Calculated properties

PBEsol predicts that Ta$_{2}$AsP (space group Imm2, #44) has a cell volume of 130.1 Å³, a number of formula units Z of 2 and a volume per atom of 16.26 Å³.
r²SCAN gives TaCr2AlC2 (space group P63/mmc) a cell volume (12 atoms) of 141.7 Å³.